r2SCAN+rVV10 run on BiNa2KCl6 [R3] finished: conduction-band effective mass = 1.60 m₀
r²SCAN run on CuPbSeF [P4/nmm] (remark: doubtful) finished: conduction-band effective mass = 0.65 m₀
r2SCAN+rVV10 run on ordered CsNa0.5Li0.5Se [Ibam] finished: conduction-band effective mass = 0.70 m₀
r²SCAN run on Na4GeO4 [P-1] finished: conduction-band effective mass = 0.43 m₀
r2SCAN+U run on WFe2Ba3O9 [P6_3mc] finished: conduction-band effective mass = 4.60 m₀
r2SCAN+U run on RhNiK2F6 [I4/mmm] finished: conduction-band effective mass = 1.40 m₀
r²SCAN run on ordered AgIn0.5Ga0.5O2 [P-3m1] finished: conduction-band effective mass = 0.32 m₀
r2SCAN+rVV10 run on InSe [C2/m] finished: conduction-band effective mass = 0.24 m₀; vs measured: InSe (phase not stated): electron mass 0.143 m_e